At the r2SCAN meta-GGA level, Rh2ZnIn [P4/mmm] shows a λep of 0.09, a partial λ of the lowest three phonon branches relative to λ_tot of 43 %, a critical temperature for superconductivity of 0.00 K, a Tc (anisotropic) of 0.00 K, a Sommerfeld constant γ including the electron-phonon factor (1 + λ) of 3.3 mJ/(K² mol of formula units) and a N_↑(EF) + N_↓(EF) of 0.32 per eV per atom.

According to PBEsol + SOC, Mg2Pt5B [I4mm] has a λep of 0.21, a partial λ of the lowest three phonon branches relative to λ_tot of 31 %, a critical temperature for superconductivity of 0.00 K, a Tc (anisotropic) of 0.00 K, a Sommerfeld constant γ including the electron-phonon factor (1 + λ) of 9.2 mJ/(K² mol of formula units) and a N_↑(EF) + N_↓(EF) of 0.40 per eV per atom.

At the GGA-PBEsol level, Fe7Al2 [P-3m1, #164] shows an EPC constant λ for minority-spin electrons of 0.66 and a minority-spin transport electron-phonon coupling constant of 0.63.

According to r2SCAN meta-GGA, LiRhIn2 [Fm-3m, #225] has a λep of 0.37, a partial λ of the lowest three phonon branches relative to λ_tot of 53 %, a critical temperature for superconductivity of 0.12 K, a Tc (anisotropic) of 0.14 K, a McMillan superconducting critical temperature of 0.14 K and a Tc (Allen-Dynes) of 0.14 K.

According to r2SCAN meta-GGA, Pd5B2 [C2/c, #15] has a λep of 0.31, a partial λ of the lowest three phonon branches relative to λ_tot of 19 %, a critical temperature for superconductivity of 0.00 K, a Tc (anisotropic) of 0.00 K, a Sommerfeld constant γ including the electron-phonon factor (1 + λ) of 6.4 mJ/(K² mol of formula units) and a N_↑(EF) + N_↓(EF) of 0.30 per eV per atom.

At the GGA-PBEsol level, FeCuSb [P4/nmm, #129] shows an EPC constant λ for minority-spin electrons of 0.12 and a minority-spin transport electron-phonon coupling constant of 0.15.

At the r2SCAN meta-GGA level, Zr3RhIrIn3 [P-6] shows a λep of 0.27, a partial λ of the lowest three phonon branches relative to λ_tot of 22 %, a critical temperature for superconductivity of 0.00 K, a Tc (anisotropic) of 0.00 K, a Sommerfeld constant γ including the electron-phonon factor (1 + λ) of 8.1 mJ/(K² mol of formula units) and a N_↑(EF) + N_↓(EF) of 0.34 per eV per atom.

At the r2SCAN meta-GGA level, Lu4PdGa12 [Im-3m, #229] shows a λep of 0.28, a partial λ of the lowest three phonon branches relative to λ_tot of 17 %, a critical temperature for superconductivity of 0.00 K, a Tc (anisotropic) of 0.00 K, a Sommerfeld constant γ including the electron-phonon factor (1 + λ) of 9.4 mJ/(K² mol of formula units) and a N_↑(EF) + N_↓(EF) of 0.18 per eV per atom.

According to GGA-PBEsol, Pt5Se4 [P21/c, #14] has a λep of 0.23, a partial λ of the lowest three phonon branches relative to λ_tot of 15 %, a critical temperature for superconductivity of 0.00 K, a Tc (anisotropic) of 0.00 K, a Sommerfeld constant γ including the electron-phonon factor (1 + λ) of 8.6 mJ/(K² mol of formula units) and a N_↑(EF) + N_↓(EF) of 0.33 per eV per atom.

According to r2SCAN meta-GGA, Mg3Ir [P63cm] has a λep of 0.23, a partial λ of the lowest three phonon branches relative to λ_tot of 18 %, a critical temperature for superconductivity of 0.00 K, a Tc (anisotropic) of 0.00 K, a Sommerfeld constant γ including the electron-phonon factor (1 + λ) of 3.8 mJ/(K² mol of formula units) and a N_↑(EF) + N_↓(EF) of 0.33 per eV per atom.